Simulation summary

Q: What does DFT (r2SCAN) give for Zr5NbC5 (C2/m)?
A: The formation enthalpy is -0.87 eV per atom.

Q: What does DFT (r2SCAN) give for Mg14AlSb (P-6m2)?
A: The formation enthalpy is -0.02 eV per atom.

Q: What does r²SCAN+rVV10 give for NaAgBiCl$_{5}$ (sodium silver bismuth chloride) (C2/c)?
A: The formation enthalpy is -1.27 eV per atom.

Task: estimate the DFT (r2SCAN) result for Y5TaN6 (C2/c).
Answer: formation enthalpy -1.83 eV per atom

Task: estimate the DFT (r2SCAN) result for LaInPb$_{6}$ intermetallic (Fm-3m).
Answer: formation enthalpy -0.24 eV per atom

Q: What does DFT (r2SCAN) give for Cs$_{2}$LiInF$_{6}$ (cesium lithium indium fluoride) (Fm-3m)?
A: The formation enthalpy is -3.00 eV per atom.

Task: estimate the PET-OMat-S (machine-learned potential) result for ordered Mg$_{0.4}$Cd$_{0.6}$S (Cm).
Answer: formation enthalpy -0.96 eV per atom

Task: estimate the DFT (r2SCAN) result for ordered Nb$_{3}$In$_{0.5}$Al$_{0.5}$ (Pm-3).
Answer: formation enthalpy -0.14 eV per atom

Q: What does DFT-PBEsol give for TaNbAsN (Cm)?
A: The formation enthalpy is -0.77 eV per atom.

Task: estimate the DFT-PBEsol result for La$_{2}$BiTe (lanthanum bismuth telluride) (R-3m).
Answer: formation enthalpy -1.35 eV per atom

Q: What does DFT (r2SCAN) give for PmHTe (P-6m2)?
A: The formation enthalpy is -1.40 eV per atom.

Q: What does DFT (r2SCAN) give for Al12W5N13 (I-4m2)?
A: The formation enthalpy is -1.25 eV per atom.

Task: estimate the PBEsol+D3(BJ) result for In$_{2}$AlGaS$_{4}$ (indium aluminum gallium sulfide) (Cm) (remark: doubtful: it includes the strain energy of another functional's geometry).
Answer: formation enthalpy -0.71 eV per atom

Task: estimate the r²SCAN+rVV10 result for CdSnBi$_{2}$ intermetallic (I-42d).
Answer: formation enthalpy 0.08 eV per atom

Q: What does DFT (r2SCAN) give for Pd$_{4}$CuTe (palladium copper telluride) (Cmcm)?
A: The formation enthalpy is -0.18 eV per atom.

Q: What does HSE06+D3(BJ) give for PtSSe (P-3m1) (remark: doubtful: it relaxed to a cell whose proportions differ from the given one's by over 8%)?
A: The formation enthalpy is -0.49 eV per atom.